- LuMoB$_{4}$ in Cmmm: r²SCAN net magnetic moment μ 0.00 Bohr magnetons per atom
- NaCuZrTe3 in Cmcm: r2SCAN+rVV10 net magnetic moment μ 0.00 Bohr magnetons per atom
- Cs$_{3}$InH$_{6}$ in Fm$\bar{3}$m: r²SCAN net magnetic moment μ 0.00 Bohr magnetons per atom
- MnOCl2 in Immm: r2SCAN+U+rVV10 net magnetic moment μ 0.00 Bohr magnetons per atom
- Ni$_{2}$MnGa(100) surface in I4/mmm, t$_{film}$ = 7.5 Å: r²SCAN net magnetic moment μ 1.20 Bohr magnetons per atom
- ZrPtZn$_{2}$ in Fm$\bar{3}$m: r²SCAN net magnetic moment μ 0.00 Bohr magnetons per atom
- Bi$_{2}$Mn$_{3}$O$_{9}$ in P2/m: r2SCAN+U (remark: the magnetic order is undecided) net magnetic moment μ 0.64 Bohr magnetons per atom
- Fe3VO6 in R-3: PBE+U net magnetic moment μ 0.30 Bohr magnetons per atom
- LiNiAsO$_{4}$ in Cmcm: r2SCAN+U net magnetic moment μ 0.00 Bohr magnetons per atom
- KZn₄TlSb₄ in No. 26: r²SCAN net magnetic moment μ 0.00 Bohr magnetons per atom
- La$_{2}$OsSiAs in P4/nmm: r²SCAN net magnetic moment μ 0.07 Bohr magnetons per atom
- Ni$_{2}$MnIn in Fm$\bar{3}$m: GGA-PBE net magnetic moment μ 1.07 Bohr magnetons per atom [measured: saturation moment per atom 1.1 μB]
- KBa2GdO4 in I-42m: r²SCAN (remark: the magnetic order is undecided) net magnetic moment μ 0.88 Bohr magnetons per atom
- LiOH·2H2O in Ama2: r2SCAN+rVV10 net magnetic moment μ 0.00 Bohr magnetons per atom
- NaLiAu$_{2}$Si$_{2}$ in Imm2: r²SCAN net magnetic moment μ 0.00 Bohr magnetons per atom
- KAuI$_{2}$ in P2$_{1}$/c: r2SCAN+rVV10 net magnetic moment μ 0.00 Bohr magnetons per atom